Calculated properties

crystal	space group	method	r2SCAN phonon thermal conductivity κ_ph in the direction of best heat conduction at 300 K [W/(m·K)]
orthorhombic magnesium aluminium oxide	Imma, orthorhombic	r²SCAN	47.92